r2SCAN+D3(BJ) predicts that Hg3SSe3Te2Zn3 in Cm has a volume of the unit cell (Z = 2) of 644.7 Å³.
SevenNet-0 (machine-learned potential) predicts that the strontium zirconium titanium oxide Sr2ZrTiO6 in C2/m has a volume of the unit cell of 266.2 Å³ and a number of formula units Z of 2.
DFT (r2SCAN) predicts that UMn2 in Fd-3m has a volume of the unit cell of 391.2 Å³, a number of formula units Z of 8 and a volume per atom of 16.30 Å³.
LAK gives fcc Hf a volume of the unit cell of 94.51 Å³ and a number of atoms in the cell of 4.
DFT (r2SCAN) gives Ca7Ge3N2 in I4/mmm a volume of the unit cell of 562.8 Å³ and a number of atoms in the cell of 24.
r2SCAN+SOC gives the barium lanthanum silver sulfide BaLaAgS3 in Cmcm a volume of the unit cell (24 atoms) of 634.1 Å³.
DFT (PBEsol) gives the iron nickel boride FeNiB2 in Pmn2_1 a volume of the unit cell (Z = 2) of 61.51 Å³.
r2SCAN+rVV10 predicts that the hafnium indium sulfide Hf2InS in R3m has a volume of the unit cell (hexagonal axes, Z = 3) of 235.8 Å³.
revPBE gives the hafnium titanium silicide HfTiSi4 in Amm2 a volume of the unit cell of 188.1 Å³ and a number of formula units Z of 2.
DFT (LDA) predicts that GeTe2 in I-42d has a volume of the unit cell (12 atoms) of 369.0 Å³.
PET-OMat-S (machine-learned potential) predicts that MoFe intermetallic in Cmmm has a volume of the unit cell (Z = 2) of 54.93 Å³.
DFT (PBE) gives the iron platinum boride FePt3B2 in Fmm2 a volume of the unit cell of 283.8 Å³ and a number of formula units Z of 4.
PET-MAD-S 1.6 (machine-learned potential) gives the vanadium manganese silicide V5MnSi2 in P-4m2 a volume of the unit cell (Z = 1) of 99.23 Å³.
GFN1-xTB (tight binding) predicts that the platinum selenide PtSe in Fm-3m has a volume of the unit cell (8 atoms) of 149.7 Å³ and a volume per atom of 18.71 Å³.
r2SCAN+D3(BJ) predicts that 4H-Se2Sn in P6_3mc has a volume of the unit cell (Z = 2) of 157.6 Å³.
SOGGA11 gives Zr4Nb4Al3Ga in Amm2 a volume of the unit cell (24 atoms) of 469.3 Å³ and a volume per atom of 19.55 Å³.
DFT (r2SCAN) gives Ge2SbTi5 in I4/mcm a volume of the unit cell of 540.2 Å³ and a number of formula units Z of 4.
MACE-MPA-0 (machine-learned potential) predicts that ZrAuCuSn intermetallic in F-43m has a volume of the unit cell (16 atoms) of 301.2 Å³.
r2SCAN+rVV10 predicts that PtTeSe in C2/m has a volume of the unit cell of 274.0 Å³, a number of formula units Z of 4 and a volume per atom of 22.83 Å³.
optB88-vdW predicts that TaSn intermetallic in P2_13 has a volume of the unit cell of 165.9 Å³ and a number of formula units Z of 4.
r2SCAN+rVV10 predicts that Bi5Br4I4La3O8 in Cmm2 has a volume of the unit cell (48 atoms) of 1120 Å³ and a volume per atom of 23.34 Å³.
SG4 predicts that the zinc gallium oxide Zn3GaO4 in I-42m has a volume of the unit cell of 194.7 Å³ and a number of formula units Z of 2.
hybrid DFT (HSE06) gives GeO6Ti2 in C2 a volume of the unit cell (Z = 2) of 245.2 Å³ and a volume per atom of 13.62 Å³.
r2SCAN+rVV10 gives FeGdS32Sc30Te16 in Pmm2 a volume of the unit cell (Z = 1) of 1990 Å³.
DFT (LDA) predicts that ordered In0.25Ga0.75P0.5Sb0.5 in C2 has a volume of the unit cell of 394.6 Å³ and a number of atoms in the cell of 16.
DFT (PBEsol) gives the rubidium fluoride RbF5 in I4_1/amd a volume of the unit cell (24 atoms) of 400.8 Å³.
DFT (PBEsol) predicts that the molybdenum ruthenium iridium oxide MoRuIrO6 in P3m1 has a volume of the unit cell of 85.82 Å³ and a number of atoms in the cell of 9.
vdW-DF3-opt2 gives the cesium chloride Cs2Cl in P4/nmm a volume of the unit cell (6 atoms) of 355.9 Å³.
r2SCAN+rVV10 predicts that cubic Cl6K2Te has a volume of the unit cell (36 atoms) of 1010 Å³.
r2SCAN+SOC predicts that HfZr3Pd8 intermetallic in Immm has a volume of the unit cell of 409.8 Å³, a number of formula units Z of 2 and a volume per atom of 17.08 Å³.
DFT (PBE) predicts that In4NPSb2 in R3m has a volume of the unit cell (hexagonal axes) of 687.3 Å³ and a number of formula units Z of 3.
DFT (r2SCAN) gives Ta5Rh intermetallic in P4/mmm a volume of the unit cell (Z = 1) of 103.5 Å³.